Task: estimate the r2SCAN result for YTi₆Ge₄ in R3̄m.
Answer: magnon bandwidth 423 meV